| Crystal | Symmetry | Method | Result |
|---|---|---|---|
| GaBAs2 | P-4m2, no. 115 | DFT (PBEsol) | bulk modulus 97 GPa |
| B20 NiSi | P2_13, no. 198 | DFT (r2SCAN) | avg. imaginary dielectric constant from band-to-band transitions (800–2500 nm) 43.2; volume-normalized absorption cross-section of a small spherical particle in water, averaged over λ = 700–1350 nm 3.8 μm² per μm³; volume-normalized absorption cross-section of a small spherical particle in water, averaged over λ = 400–700 nm 16.9 μm² per μm³ |